Calculated properties

Compound; Symmetry; Case; Method; Result
Br3 Cd1 Cs2 I1; P2_1/m, no. 11; -; r2SCAN; "theoretical density 4.00 g/cc; energy relative to competing phases 2 meV/atom; atomisation energy per atom 2.68 eV per atom"
P1 Te2 Ti2; R-3m, no. 166; 2D sheet, 1-layer-thick film; PBE+D3(BJ); energy of cleavage 0.64 J/m^2